We ran DFT (PBEsol) on Al5P2As3 [I-4m2, no. 119] and found that its conventional cell volume (20 atoms) is 438.1 Å³ and its volume per atom is 21.90 Å³.
We ran optPBE-vdW on KAuICl [R3m, no. 160] (remark: doubtful: it relaxed to a cell whose proportions differ from the given one's by over 8%) and found that its conventional cell volume (hexagonal axes) is 532.5 Å³, its number of atoms in the cell is 12 and its volume per atom is 44.38 Å³.
We ran DFT (r2SCAN) on Sc6Ni16Si7 [Fm-3m, no. 225] and found that its conventional cell volume (116 atoms) is 1464 Å³.
We ran DFT (r2SCAN) on Rb2BaThSe4 [P2/m, no. 10] and found that its conventional cell volume is 287.3 Å³, its number of atoms in the cell is 8 and its volume per atom is 35.91 Å³.
When NiPtSi4 [P4/mmm, no. 123] is calculated with DFT (PBEsol), the conventional cell volume (6 atoms) is 87.15 Å³.
We ran r²SCAN+rVV10 on LaCuAl3 [I4mm, no. 107] and found that its conventional cell volume is 194.4 Å³ and its number of atoms in the cell is 10.
We ran PET-OMAD-S (machine-learned potential) on InGa2AlSb4 [I-4, no. 82] and found that its conventional cell volume (16 atoms) is 481.2 Å³.
When InAl3N4 [Amm2, no. 38] is calculated with DFT (r2SCAN), the conventional cell volume (16 atoms) is 186.1 Å³.